Simulation summary

Formula; Symmetry; System; Theory; Result
TiRhCu2; I4/mmm, tetragonal; -; PBEsol+DMFT; "largest lasting magnetic moment of any d shell in the paramagnetic regime 0.103 μ_B; largest instantaneous d-shell magnetic moment 1.603 μ_B; quasiparticle mass renormalisation 1.095"
VFe2C; Pna21, orthorhombic; -; PBEsol+DMFT; "largest lasting magnetic moment of any d shell in the paramagnetic regime 0.420 μ_B; largest instantaneous d-shell magnetic moment 1.817 μ_B; quasiparticle mass renormalisation 1.497"
CrCo7; Fm-3m, cubic; -; PBEsol+DMFT; "largest lasting magnetic moment of any d shell in the paramagnetic regime 0.660 μ_B; largest instantaneous d-shell magnetic moment 2.202 μ_B"
NbOsSb; F-43m, cubic; -; PBEsol+DMFT; "largest lasting magnetic moment of any d shell in the paramagnetic regime 0.056 μ_B; largest instantaneous d-shell magnetic moment 1.672 μ_B"
titanium dinitride; Pnnm, orthorhombic; cell parameters taken from RuN2; PBEsol+DMFT; "largest lasting magnetic moment of any d shell in the paramagnetic regime 0.027 μ_B; largest instantaneous d-shell magnetic moment 1.325 μ_B"
Ni3Au4; I4/mmm; -1.2% uniaxial strain along [100]; PBEsol+DMFT; "largest lasting magnetic moment of any d shell in the paramagnetic regime 0.377 μ_B; largest instantaneous d-shell magnetic moment 1.022 μ_B; quasiparticle mass renormalisation 2.445"
Sr2RuAgO6; R3; Ba substituting for Sr (6-fold site), 1 in 8; PBEsol+DMFT; "largest lasting magnetic moment of any d shell in the paramagnetic regime 1.269 μ_B; largest instantaneous d-shell magnetic moment 2.027 μ_B"
NaYRuH6; F-43m, cubic; -0.8% (111) biaxial strain; PBEsol+DMFT; "largest lasting magnetic moment of any d shell in the paramagnetic regime 0.000 μ_B; largest instantaneous d-shell magnetic moment 1.278 μ_B"
Ni3Sn-type Mn3Sn; -; -; PBEsol+DMFT; "largest lasting magnetic moment of any d shell in the paramagnetic regime 3.470 μ_B; largest instantaneous d-shell magnetic moment 3.632 μ_B"
Sc2CoCGe; C2/m; -; PBEsol+DMFT; "largest lasting magnetic moment of any d shell in the paramagnetic regime 0.088 μ_B; largest instantaneous d-shell magnetic moment 1.447 μ_B; quasiparticle mass renormalisation 1.084"
CaFe2SiP; I4mm; -; PBEsol+DMFT; "largest lasting magnetic moment of any d shell in the paramagnetic regime 0.311 μ_B; largest instantaneous d-shell magnetic moment 1.682 μ_B; quasiparticle mass renormalisation 1.427"
Rh6Cu3Sn2Si; Immm, orthorhombic; -; PBEsol+DMFT; "largest lasting magnetic moment of any d shell in the paramagnetic regime 0.064 μ_B; largest instantaneous d-shell magnetic moment 1.155 μ_B; quasiparticle mass renormalisation 1.130"
Ba2CaCr2O6; I4/mmm, tetragonal; -; PBEsol+DMFT; "largest lasting magnetic moment of any d shell in the paramagnetic regime 2.886 μ_B; largest instantaneous d-shell magnetic moment 3.036 μ_B"
NiBi4; P4/nbm, tetragonal; -; PBEsol+DMFT; "largest lasting magnetic moment of any d shell in the paramagnetic regime 0.047 μ_B; largest instantaneous d-shell magnetic moment 0.981 μ_B; quasiparticle mass renormalisation 1.105"
Ti6Ga2Se; Fm-3m, cubic; -; PBEsol+DMFT; "largest lasting magnetic moment of any d shell in the paramagnetic regime 0.102 μ_B; largest instantaneous d-shell magnetic moment 1.658 μ_B"
TiAl3N4; Pm-3m, cubic; cell parameters taken from Al3InN4; PBEsol+DMFT; "largest lasting magnetic moment of any d shell in the paramagnetic regime 0.246 μ_B; largest instantaneous d-shell magnetic moment 1.438 μ_B; quasiparticle mass renormalisation 1.435"